Simulation summary

Crystal & Symmetry & Functional & Result \\
\hline
hexagonal tantalum tin sulfide Ta$_{3}$SnS$_{6}$ & P6$_{3}$/mcm & DFT (PBE) & volume of the conventional unit cell (20 atoms) 429.4 Å³ \\
tetragonal Hf$_{4}$RuHg intermetallic & P4/mmm & r2SCAN+rVV10 & unit cell volume (6 atoms) 118.4 Å³; volume per atom 19.73 Å³ \\
fcc Ir & Fm-3m & DFT (r2SCAN) & cell volume V (4 atoms) 57.16 Å³; volume per atom 14.29 Å³ \\
Zn6S3Se2Te & P31m & Stillinger-Weber (force field) & volume of the conventional unit cell (12 atoms) 268.3 Å³ \\
hexagonal YZr$_{3}$ intermetallic & P6$_{3}$/mmc & DFT (r2SCAN) & unit cell volume 203.0 Å³; number of formula units Z 2; volume per atom 25.37 Å³ \\
In5As2P3 & R3m & PET-MAD-S 1.6 (machine-learned potential) & unit-cell volume (hexagonal axes) 803.1 Å³; number of atoms in the cell 30; volume per atom 26.77 Å³ \\
orthorhombic tin oxide SnO & Cmc2$_{1}$ & rev-vdW-DF2 & cell volume V (16 atoms) 287.5 Å³ \\
CrSi & P4/nmm & DFT (PBEsol) & volume of the unit cell 46.03 Å³; number of formula units Z 2 \\
tetragonal FeAg$_{12}$In$_{3}$ intermetallic & P4/mmm & DFT (PBEsol) & volume of the unit cell 275.4 Å³; number of atoms in the cell 16 \\
Sc6RhIn5 & Cmmm & DFT (r2SCAN) & unit cell volume (Z = 2) 511.4 Å³ \\
tetragonal hafnium nitride Hf$_{2}$N & P4$_{2}$/mnm & PET-MAD-S 1.6 (machine-learned potential) & volume of the unit cell (6 atoms) 91.62 Å³ \\
LaTiNO2 & I212121 & DFT (r2SCAN) & conventional cell volume 246.1 Å³; number of atoms in the cell 20 \\
orthorhombic Ag$_{2}$Zn$_{5}$Al intermetallic & Pbam & DFT (r2SCAN) & volume of the unit cell 242.1 Å³; number of atoms in the cell 16 \\
FeOF & Pca21 & r2SCAN+U & unit cell volume 130.8 Å³; number of formula units Z 4 \\
triclinic HfCr$_{3}$C$_{2}$N$_{2}$ & P$\bar{1}$ & HSEsol & unit-cell volume 71.20 Å³; number of atoms in the cell 8; volume per atom 8.900 Å³ \\
rhombohedral sodium thallium indium fluoride Na$_{2}$TlInF$_{6}$ & R3 & DFT (r2SCAN) & cell volume V (hexagonal axes, Z = 3) 476.7 Å³ \\
rutile-type RuO$_{2}$ & - & DFT (PBE) & conventional cell volume 63.89 Å³; number of formula units Z 2 \\
orthorhombic tantalum tungsten molybdenum sulfide TaW$_{2}$MoS$_{8}$ & Pmm2 & PBE+D3(BJ) & cell volume (12 atoms) 211.7 Å³ \\
tetragonal lead mercury sulfide Pb$_{4}$HgS$_{5}$ & I$\bar{4}$m2 & MACE-MPA-0 (machine-learned potential) & volume of the conventional unit cell 695.0 Å³; number of formula units Z 2 \\
monoclinic SnGeSb$_{8}$Te$_{14}$ & P2/m & DFT (LDA) & cell volume V 735.5 Å³; number of atoms in the cell 24 \\
tetragonal lanthanum cobalt boride LaCo$_{2}$B$_{2}$ & I4/mmm & DFT (r2SCAN) & unit cell volume 131.9 Å³; number of atoms in the cell 10 \\
orthorhombic GeSc$_{2}$Se$_{2}$Te$_{2}$ & Imm2 & PET-OMAD-S (machine-learned potential) & unit-cell volume 356.0 Å³; number of formula units Z 2; volume per atom 25.43 Å³ \\
rock-salt ZnO & Fm$\bar{3}$m & DFT (LDA) & cell volume V (8 atoms) 75.11 Å³; volume per atom 9.389 Å³ \\
orthorhombic scandium oxide Sc$_{2}$O & Fddd & hybrid DFT (HSE06) & cell volume V (Z = 8) 370.9 Å³ \\